Calculated properties

## La2Cu4Zn3Al [P-4m2]
r2SCAN meta-GGA results
bulk resistivity times mean free path along the axis where the product is largest: 26.3 ×10⁻¹⁶ Ω m²

## NiCu2Au [I4/mmm]
r2SCAN meta-GGA results
bulk resistivity times mean free path along the axis where the product is largest: 8.68 ×10⁻¹⁶ Ω m²